Simulation summary

formula  space group  method  direction-averaged hole mass from HSE06 [mₑ]
Ca4As2S  I-42d  HSE06 with spin-orbit coupling where it matters, averaged at 300 K, over all directions  0.56